Simulation summary

1. In2Al2NAs3 in P-4m2: BEEF-vdW cell volume V (8 atoms) 184.5 Å³
2. TiCoSi in Pnma: PBEsol cell volume V 151.6 Å³, number of atoms in the cell 12, volume per atom 12.63 Å³
3. ZrNiSb in Cmcm: SCAN+rVV10 cell volume V 242.8 Å³, number of formula units Z 4
4. Sr2LaAlO5 in P21/c: HSE06 cell volume V 529.6 Å³, number of atoms in the cell 36, volume per atom 14.71 Å³
5. LaNiAu in P21/c: r2SCAN cell volume V 247.4 Å³, number of formula units Z 4
6. Pr2Ni2In in P4/mbm: r2SCAN cell volume V (Z = 2) 220.0 Å³
7. KRh2P2 in I4/mmm: r2SCAN cell volume V 200.1 Å³, number of formula units Z 2, volume per atom 20.01 Å³
8. Cs2AgVS4 in Fddd: PET-OMAD-S+D3(BJ) (machine-learned potential) cell volume V 1760 Å³, number of formula units Z 8
9. Hg2Zn3STe4 in R3m: r²SCAN+rVV10+SOC cell volume V (hexagonal axes) 860.7 Å³, number of atoms in the cell 30, volume per atom 28.69 Å³
10. L12 Ni3Co: HSE06 cell volume V 44.32 Å³, number of formula units Z 1, volume per atom 11.08 Å³
11. K4Li2Cd2S5 in I-4m2: r²SCAN+rVV10 cell volume V 615.2 Å³, number of formula units Z 2
12. C (carbon) in Fd-3m: r2SCAN cell volume V (8 atoms) 45.14 Å³
13. Ta2Ni in I4/mmm: N12 cell volume V (Z = 2) 91.30 Å³
14. Ca4Mg4Si3Ge in I4mm: PBEsol cell volume V (24 atoms) 550.1 Å³, volume per atom 22.92 Å³
15. BiMoO4 in Cmcm: vdW-DF3-opt2 cell volume V 327.1 Å³, number of formula units Z 4, volume per atom 13.63 Å³
16. CsBeNbO4 in F-43m: r2SCAN cell volume V 515.8 Å³, number of formula units Z 4
17. Mg2Pb3S3Se2 in Imm2: PBEsol cell volume V 474.4 Å³, number of formula units Z 2
18. InGaPSb in R3m: SG4 cell volume V (hexagonal axes) 645.0 Å³, number of formula units Z 6
19. HfCrTaN3 in P3m1: LDA cell volume V 59.05 Å³, number of formula units Z 1
20. Na12Co5Sn31 in C2: r2SCAN cell volume V (96 atoms) 2672 Å³, volume per atom 27.83 Å³
21. ZrNiSn (zirconium nickel tin) in Pnma: r2SCAN cell volume V (Z = 4) 215.3 Å³
22. WMoCr2C2 in Pm: HSE03 cell volume V 65.48 Å³, number of atoms in the cell 6
23. Na2La2BiCl5 in I4/mmm: PBEsol+D3(BJ) cell volume V (Z = 2) 644.9 Å³
24. ScCrO4 in Fddd: r²SCAN+U cell volume V (Z = 8) 555.8 Å³